Compound & Symmetry & Method & Result \\
\hline
tetragonal BaTiO3 & P4mm, no. 99 & DFT-PBE & conventional cell volume (Z = 1) 67.51 Å³; volume per atom 13.50 Å³ \\
RbCeSnSe4 (rubidium cerium tin selenide) & P4/nbm, no. 125 & DFT-r2SCAN & cell volume 454.3 Å³; number of formula units Z 2 \\
Cs3Br2Cl & Cmcm, no. 63 & DFT (LDA) & unit cell volume (Z = 4) 954.8 Å³ \\
HfTiSi (hafnium titanium silicide) & Ima2, no. 46 & DFT-PBEsol & cell volume V 200.6 Å³; number of formula units Z 4; volume per atom 16.72 Å³ \\
MgMoO4 (magnesium molybdenum oxide) & Amm2, no. 38 & DFT-HSE06 & unit cell volume (24 atoms) 661.4 Å³ \\
Sn2GeS3 & P-3m1, no. 164 & DFT-PBEsol & unit cell volume 132.0 Å³; number of atoms in the cell 6 \\
ordered Si0.125Ge0.875P2 & R-3, no. 148 & DFT-PBEsol & unit cell volume (hexagonal axes) 1235 Å³; number of atoms in the cell 72; volume per atom 17.16 Å³ \\
Li2MgY3S6 (lithium magnesium yttrium sulfide) & C2/m, no. 12 & PET-MAD-S 1.6 (machine-learned potential) & unit-cell volume 478.2 Å³; number of atoms in the cell 24 \\
Zr2GeAs & R-3m, no. 166 & DFT-r2SCAN & cell volume V (hexagonal axes, 12 atoms) 245.0 Å³ \\
rhombohedral Sb2Te3 & R-3m & SCAN+rVV10 & conventional cell volume (hexagonal axes, Z = 3) 484.4 Å³ \\
Bi2Ge2Se5 & P-3m1 & HSE06+D3 & unit cell volume (Z = 1) 221.3 Å³; volume per atom 24.59 Å³ \\
Pd8As2P & C2/m, no. 12 & PET-MAD-S 1.6 (machine-learned potential) & unit cell volume 332.5 Å³; number of atoms in the cell 22 \\